[r2SCAN meta-GGA] orthorhombic Ni₅Cu₂Be₅Zn₂ (Pmm2) (remark: the magnetic order is undecided): magnetic moment = 0.11 μB/formula unit
[r2SCAN meta-GGA] tetragonal Ba₂TiSi₂O₈ (P4bm): M_tot per f.u. = 0.00 μ_B
[DFT (PBE)] γ-cobalt orthosilicate: total spin moment = 6.00 μB per formula unit
[r2SCAN meta-GGA] ThCr2Si2-type LaCo₂Si₂: net magnetic moment = 0.00 μB per formula unit
[r2SCAN meta-GGA] orthorhombic Ag₄Sb₂O₅ (Pnna): net magnetic moment = 0.00 μB per formula unit
[PBEsol+SOC] monoclinic Ni₂MnCu (C2/c) (remark: not the ground state): net magnetic moment = 4.42 μB per formula unit
[HSE06 hybrid DFT] tetragonal LiBe₂GaSe₄ (I-4): magnetic moment = 0.00 μB per formula unit
[r2SCAN+U] monoclinic NaYbNiWO₆ (P2₁): net moment per formula unit = 0.00 μB
[DFT-LDA] rhombohedral Mg₃V₂As₃ (R32) (remark: another spin order may be lower): net magnetic moment = 4.30 μB/formula unit
[r2SCAN meta-GGA] trigonal Tl₂Fe₅O₉ (P-3m1): total spin moment = 0.00 μB/formula unit
[r2SCAN+U+rVV10] orthorhombic trivanadium heptoxide (V₃O₇) (Pmmn): net moment per formula unit = 1.0 μB
[HSE06 hybrid DFT] rhombohedral MgSi₁₀C₁₀ (R3m): total magnetic moment = 0.00 μB/formula unit
[r2SCAN meta-GGA] tetragonal CaAlBO₄ (I-4): total moment μ_tot = 0.00 μB per formula unit
[r2SCAN meta-GGA] quadruple perovskite LaCu₃V₄O₁₂: total moment μ_tot = 2.0 μB per formula unit
[HSE12s] cubic Sr₂UNiO₆ (Fm-3m) (remark: another spin order may be lower): total magnetic moment per formula unit = 2.0 μB
[r2SCAN+D4] rhombohedral Ho₄O₅Cl₂ (R-3m) (remark: 4f moments left out): total magnetic moment = 0.00 μB/formula unit
[r2SCAN+rVV10] hexagonal Hf₆AlPb₂ (P-62m): net moment per formula unit = 0.00 μB
[r2SCAN meta-GGA] tetragonal Mg₂ZrAg (P4/mmm): net magnetic moment = 0.00 μB/formula unit
[DFT (PBE)] hexagonal TiMoCo₄ (P-6m2) (remark: another spin order may be lower): total spin moment per formula unit = 2.58 μB
[r2SCAN meta-GGA] tetragonal FeGa₂N₃ (I-4m2): net magnetic moment = 0.00 μB/formula unit
[r2SCAN meta-GGA] orthorhombic Pb₃O₂(CO₃) (Pnma): net magnetic moment = 0.00 μB/formula unit
[r2SCAN+rVV10] cubic Cd₃ZnSe₄ (P-43m): net moment per formula unit = 0.00 μB
[r2SCAN meta-GGA] tetragonal Mn₂NiSi (I-4m2): magnetic moment = 0.3 μB per formula unit
[r2SCAN+rVV10] orthorhombic Ba₃Ag₂Au₃ (Cmcm): net magnetic moment = 0.00 μB/formula unit